DFT results

When TaMo3Se7Te (#8) is calculated with r2SCAN meta-GGA, the density of states within about 0.4 eV of the Fermi energy is 0.346 states/eV per atom.